According to DFT-r2SCAN, Al₂CaLi₂Ge₂ (R3̄m, no. 166) has a Vzz(Li) of -0.07 ×10²¹ V/m², a Li-site field-gradient asymmetry parameter of 0.00, a magnitude of CQ(Li) of 0.066 MHz, a highest Li NQR frequency of 0.033 MHz, a Vzz(Ca) of 0.42 ×10²¹ V/m² and a Ca-site field-gradient asymmetry parameter of 0.00. According to r2SCAN+rVV10, PdAu2Bi4 (C2/m) has a rigidity modulus of 19.7 GPa, a Young's modulus E of 54.5 GPa, a Poisson's ratio ν of 0.38, a mass per unit volume of 12.3 g/cm³, a bulk modulus of 77.5 GPa and an AU of 0.68. According to r2SCAN+rVV10, CaNTe (P2₁/c, no. 14) has a mean atoms-in-molecules (AIM) basin volume for Ca of 14.8 Å3, a mean atoms-in-molecules (AIM) basin volume for N of 17.5 Å3 and a mean atoms-in-molecules (AIM) basin volume for Te of 52.9 Å3. According to r2SCAN+rVV10, SnBi₂Se₄ (R3̄m, no. 166) has a 4p orbital population per Se atom (occupied states) of 4.5 and a mean energy of the filled selenium 4p states measured from the valence band edge of -2.67 eV. According to r2SCAN+rVV10, Im-3m Li(110) on P6/mmm TiB2(10-11) has a W_sep of 2.39 J/m2, a shortest interatomic distance across the interface of 2.25 Å and a contact potential difference Φ(Li) − Φ(TiB₂) of -1.27 eV. At the rVV10 level, C₁₀H₆Al₂F₄N₄ (C2/m, no. 12) shows a theoretical lowest direct band-gap energy E_dir of 3.497 eV. At the DFT-r2SCAN level, BaIrCuAl5 (Imm2) shows an elastic stiffness constant C11 of 156 GPa, an elastic stiffness constant C12 of 51.5 GPa, an elastic stiffness constant C13 of 21.9 GPa, an elastic stiffness constant C22 of 174 GPa, an elastic stiffness constant C23 of 44.7 GPa and an elastic stiffness constant C33 of 114 GPa. At the r2SCAN+DMFT at 600 K with a fixed double counting, paramagnetic level, MnAs (P63/mmc) (double counting: fixed, kelvin: 600) shows a paramagnetic DMFT band gap of 0.0 eV, a max. long-lived local moment mz (DMFT, PM phase) of 3.47 μB and a maximum root-mean-square z component of the instantaneous local moment in DMFT of 3.66 μB. According to DFT-PBEsol, Y4FeRuNi2 (I4/mmm) has an enthalpy of formation of -0.21 eV atom⁻¹. According to DFT-r2SCAN, CaPd4P3 (Pnma) has a mass per unit volume of 6.74 g/cm³, a ΔE vs. competing phases of 145 meV/atom, a cohesive energy of the solid of 4.21 eV atom⁻¹ and a DOS(EF) of 0.60 per eV per atom. At the r2SCAN+SOC level, Sn₈IrZn₃ (Pm3̄m, no. 221) shows an average DOS within approximately ±0.4 eV of the Fermi level of 0.480 states/eV per atom. According to DFT-r2SCAN, CuNi₅Sb₂ (I4/mmm, no. 139) has a spectral width of the hyperbolic regime of 0.00 eV and an average interband ε₂ between 800 and 2500 nm of 32. At the DFT-r2SCAN level, EuRu4B4 (I41/acd) shows a Vzz(Ru) of -5.90 ×10²¹ V/m², a Ru-site field-gradient asymmetry parameter of 0.49, a magnitude of CQ(Ru) of 65.6 MHz, a highest Ru NQR frequency of 18.9 MHz, a Vzz(B) of 0.39 ×10²¹ V/m² and a B-site field-gradient asymmetry parameter of 0.78. At the MACE-MPA-0 (machine-learned potential) level, Cu₃Pd₄Ge (I4/mmm, no. 139) (remark: without LO-TO splitting) shows a highest phonon wavenumber at q = 0 (without LO–TO splitting) of 207 1/cm. At the LAK level, PtMgLiSb (F4̄3m, no. 216) shows an enthalpy of formation of -0.61 eV atom⁻¹. At the DFT-r2SCAN level, ordered Mg₀.₁₂₅Zn₀.₈₇₅O (P3m1, no. 156) shows a one-dimensional rms displacement of Mg atoms at 0 K of 0.050 Å, a one-dimensional rms displacement of Zn atoms at 0 K of 0.043 Å and a one-dimensional rms displacement of O atoms at 0 K of 0.054 Å. At the DFT-r2SCAN level, copper germanium sulphide (Imm2, no. 44) shows a Pugh's ductility index (B/G) of 2.28, a compressional wave velocity of 5.38 km s⁻¹, a vt of 2.83 km s⁻¹, a vm of 3.16 km s⁻¹, a θD of 357 K and a minimum phonon thermal conductivity of 0.88 W m⁻¹ K⁻¹. As measured, Cu2GeS3 (Cc) has a Debye temperature of 254 K (300 K). As measured, Cu2GeS3 (high-temperature cubic, F-43m) has a longitudinal speed of sound of 5.66 km/s (polycrystal, ultrasonic). According to DFT-r2SCAN, AlSrBa (I4mm, no. 107) has a C_abs/V of a small sphere in water (400–700 nm) of 36 μm²/μm³ and a C_abs/V of a small sphere in water (700–1350 nm) of 8.3 μm²/μm³. According to r2SCAN+rVV10, VRh3Bi12 (R-3) has a mass per unit volume of 10.39 g/cm³, a ΔE vs. competing phases of 74 meV/atom, a cohesive energy of the solid of 3.38 eV atom⁻¹ and a DOS(EF) of 0.50 per eV per atom. According to HSE06 + SOC, thorium diarsenide (Pnma, no. 62) has an a-axis electrical conductivity per relaxation time σ/τ of the undoped material at 300 K of 22 ×10¹⁸ per Ω m s, an a-axis electrical conductivity per relaxation time σ/τ of the undoped material at 600 K of 24 ×10¹⁸ per Ω m s, an a-axis electrical conductivity per relaxation time σ/τ of the undoped material at 900 K of 28 ×10¹⁸ per Ω m s, an intrinsic electrical conductivity in the b direction divided by the relaxation time at 300 K of 17 ×10¹⁸ per Ω m s, an intrinsic electrical conductivity in the b direction divided by the relaxation time at 600 K of 19 ×10¹⁸ per Ω m s and an intrinsic electrical conductivity in the b direction divided by the relaxation time at 900 K of 24 ×10¹⁸ per Ω m s. According to rVV10, WZrS₃Se (P3m1, no. 156) has a theoretical electronic band gap of 0.00 eV. According to r2SCAN with HSE06 band edges, a Ga_Ag center in tetragonal AGS (remark: further charges may be stable) has a 0–0 transition energy for hole capture starting from charge state +1 of 1.36 eV, an E_rel (h⁺ capture at q = +1) of 0.70 eV, an avg. phonon energy (h⁺ capture at q = +1) of 28 meV, a lower bound to the Huang-Rhys S factor for hole capture at a centre in charge state +1 of 24.8, a classical hole capture barrier (q = +1) of 0.16 eV and a peak photon energy emitted if hole capture by the +1 charge state is radiative of 0.66 eV. At the r2SCAN+U level, SrGaUO5 (C2/c) shows an average electron effective mass of 3.90 m₀. At the DFT-HSE06 level, Y₄Cu₄W₇O₃₂Se (P1, no. 1) (remark: the magnetic order is undecided) shows a maximum on-site magnetic moment of 0.76 μB, a magnetization of 0.04 T and an energy advantage of parallel spin alignment over the best alternative arrangement of 0.0 meV per magnetic atom.